Formula	Space group	Method	Result
Rb5RuO4F2	Amm2	r²SCAN	unit cell volume (24 atoms) 532.1 Å³
MgZrS2	P6_3/mmc	HSE	unit cell volume (Z = 2) 139.5 Å³
In3Sn	I4/mmm	GGA-PBE	unit cell volume (Z = 2) 221.7 Å³
V2Fe	P-3m1	SOGGA11	unit cell volume (Z = 1) 38.80 Å³; volume per atom 12.93 Å³